Calculated properties

PBEsol gives K4I3F (space group Pm-3m) (remark: doubtful: the cell and its end members may not have kept one structure) a mixing enthalpy with respect to Fm-3m KI and Fm-3m KF of 151.9 meV per atom.